Calculated properties

ZnSrB2O5 (C2)
functional: DFT-r2SCAN
remark: signs depend on the cell's orientation
r41 (ionic): 0.77 pm/V
r52 (ionic): 0.71 pm/V
r12 (ionic): -0.51 pm/V
r32 (ionic): -0.55 pm/V
r63 (ionic): 0.37 pm/V
r61 (ionic): -0.18 pm/V

AlCoLa (C2/m), (40-1) face, treated as non-magnetic
functional: DFT-PBEsol
surface energy: 1.19 J/m2

FeSi4As4 (P1), V_Fe center, at the defect's most favorable μ limit
functional: r²SCAN with HSE06 band edges
formation energy ΔEf with the Fermi level at the center of the bandgap: 2.24 eV

ordered LiAgAuIn0.5Al0.5 (P-4m2)
functional: DFT-r2SCAN
imaginary part of the interband dielectric function at 3 eV: 11
imaginary part of the interband dielectric function at 5 eV: 3.7

BaGa2O4 (Cmc21)
functional: DFT-r2SCAN
refractive index for light polarized along the a axis: 1.789
nb: 1.832
refractive index for light polarized along the c axis: 1.818

Ca2ZrSnN4 (P2/m), at 2 GPa
functional: DFT-r2SCAN
frequency of the lowest Γ-point optical mode (negative values denote imaginary frequencies): 96.07 cm⁻¹

BaY2PtO5 (P4/mbm)
functional: r²SCAN shifted to the HSE06 gap
direct-transition absorption onset at α = 1 × 10⁴ cm⁻¹: 4.10 eV
calculated offset of the absorption onset above the band gap: 0.05 eV
direct-transition absorption onset at α = 10 × 10⁴ cm⁻¹: 4.37 eV
direct optical absorption coefficient α at λ = 589 nm: 0.00 per μm
ideal solar cell efficiency for a 0.5 μm thick absorber with direct absorption only: 0.0 %

Bi3TaO7 (P-1), interstitial O
functional: r²SCAN with HSE06 band edges
remark: further charges may be stable
ZPL (e⁻ capture at q = 0): 2.69 eV
E_rel (e⁻ capture at q = 0): 1.20 eV
mean phonon energy of the q → q − 1 electron-capture transition with q = 0: 56 meV
classical barrier for nonradiative electron capture in the 0 charge state: 0.47 eV
emission peak energy for radiative electron capture in charge state 0: 1.50 eV
luminescence band width at room temperature for capture of an electron by the defect with charge 0: 0.69 eV

Ag2BaGeSe4 (I222)
functional: r²SCAN+rVV10
energy above the hull (EAH): 0.0 meV per atom
atomisation energy per atom: 3.77 eV/atom
crystallographic density Dx: 5.84 g cm⁻³
experiment: density 5.821 g/cm³ (orthorhombic, X-ray density)

GaPoBr (P21/c), Po_i center
functional: r²SCAN+rVV10 with HSE06 band edges
remark: further charges may be stable
(+2/0) transition level above the valence band: 0.81 eV
(+2/0) transition level below the conduction band: 1.39 eV

SeO2 (Pmc21), (010) biaxial strain, ε = +2%
functional: HSE06+D3
calculated direct band gap: 5.317 eV
median energy of optical transitions: 9.086 eV
elastic strain energy: 2.197 meV per atom
half-trace of the in-plane stress tensor (compression negative): 1.407 GPa

C6H3N2SBr (P-1), V_H center, 2i site, fractional coordinates 0.16, 0.39, 0.13, in equilibrium with the competing phases the host would decompose into
functional: r²SCAN+rVV10 with HSE06 band edges
remark: further charges may be stable
formation energy (charge +1, Fermi level at VBM): 2.34 eV
formation energy (charge 0, Fermi level at VBM): 1.80 eV
formation energy (charge -1, Fermi level at VBM): 4.82 eV